Simulation summary

Calculations on Al3Pt2Si in #224 with DFT-r2SCAN yield a total magnetic moment of 0.00 μB per formula unit. Calculations on NiFe3B2 in #42 with TPSS yield a net magnetic moment per formula unit of 6.63 μB. With r²SCAN+rVV10, we obtain for ZnSiO6H6 in #1 a magnetic moment of 0.00 μB per formula unit. Calculations on YCo4P2 in P42/mnm with DFT-r2SCAN yield a net magnetic moment per formula unit of 5.59 μB.